Calculated properties

crystal	symmetry	method	result
Y2Pt4SnSi3	P-4m2	r2SCAN	volume of the unit cell (10 atoms) 182.0 Å³
tantalum arsenide	I41md	LDA	volume of the unit cell 134.6 Å³; number of formula units Z 4
PbGeSSe	Pmm2	PET-OMat-S (machine-learned potential)	volume of the unit cell 106.9 Å³; number of formula units Z 1
PdRu3Ge2Si2	Pm	PBEsol	volume of the unit cell 113.1 Å³; number of formula units Z 1; volume per atom 14.14 Å³